Calculations on C4H5DyN2O7S (P21/c, no. 14) with r²SCAN+rVV10 yield a mh* (∥ b) of 1.2 m0 and an effective hole mass along the crystallographic c axis of 2.5 m0.
Calculations on an O-for-Sb substitution (OSb) in SnCdSbP (Cc, no. 9) with r²SCAN+rVV10 with HSE06 band edges yield a (1+/1−) transition level above the valence band of 0.37 eV and a (1+/1−) transition level below the conduction band of 0.22 eV.
With r²SCAN, we obtain for AlPt4Ni (Cmmm, no. 65) an elastic tensor component C44 of 102 GPa, an elastic tensor component C55 of 146 GPa and an elastic tensor component C66 of 94.2 GPa.
With r²SCAN+D3(BJ), we obtain for NbS2 (niobium(IV) sulfide) (R-3m, no. 166) (biaxially strained by +1.2% in the (0001) plane) a strain along the (0001) plane normal of -0.486 %.
Calculations on PdIn (P6/mmm) with DFT-LDA yield an electronic density of states near the Fermi level (within about 0.2 eV) of 0.392 states/eV per atom and a relative energy vs. the P213 polymorph of 41.39 meV per atom.
With HSEsol+SOC, we obtain for NaCl-type gallium monoarsenide (constrained to the GaP lattice) a calculated E_gap of 0.00 eV. In the lab, unstrained GaAs (phase not stated) shows a band gap of 1.43 eV (E0 gap).
Calculations on AlNbO4 (P21212) (+0.5% biaxial strain in the (100) plane) with GW (G0W0 from r²SCAN) yield a calculated minimum vertical band gap of 4.192 eV.
Calculations on Sn3Na2Cl8 (C2/m, no. 12) with r²SCAN+rVV10 yield a valence-band hole effective mass at an angle of 11° to a of 1.8 m0, a mh* (∥ b) of 6.5 m0 and a valence-band hole effective mass at an angle of 11° to the reciprocal axis c* of 20 m0.
With r²SCAN+rVV10, we obtain for P63/mmc BN (0001) on P-3m1 Nd2O3 (0001) an ideal work of separation of 0.38 J m-2, a minimum interfacial distance of 3.09 Å and a dipole-induced potential shift at the interface of -0.18 eV.
With r²SCAN, we obtain for UMnNa2N4 (P2/m, no. 10) an average Bader volume of Na of 8.3 Å³, an average Bader volume of Mn of 8.5 Å³, an average Bader volume of U of 14.8 Å³ and an average Bader volume of N of 14.9 Å³.
Calculations on SbSiTe3 (R-3) (at 300 K) with r²SCAN+rVV10 yield a percentage ratio of third-order to harmonic forces under classical thermal sampling of 18, a percentage contribution of four-phonon processes to the scattering of heat-carrying phonons of 7 and a coherences' conductivity κC as a percentage of total lattice thermal conductivity of 5.
With PET-OMat-S (machine-learned potential), we obtain for RbBaAs (P63/mmc) a polycrystalline shear modulus in the Voigt-Reuss-Hill approximation of 13.65 GPa, an isotropic Young's modulus in the Voigt–Reuss–Hill (VRH) scheme of 34.31 GPa, a c11 of 41.89 GPa, a c12 of 23.20 GPa, a c13 of 13.05 GPa and a c33 of 33.64 GPa.